First-principles data

Zn3As2 in P-1 was studied in DFT (r2SCAN), where its volume of the conventional unit cell equals 609.6 Å³ and its number of atoms in the cell equals 30.
NaSr2SiI in P4mm was studied in DFT (PBEsol), where its volume of the conventional unit cell (5 atoms) equals 210.1 Å³.
W was studied in DFT (PBE), where its volume of the conventional unit cell equals 32.30 Å³, its number of atoms in the cell equals 2 and its volume per atom equals 16.15 Å³.
hexagonal GaLa₃NiS₇ in No. 173 was studied in DFT (r2SCAN), where its volume of the conventional unit cell (Z = 2) equals 545.8 Å³.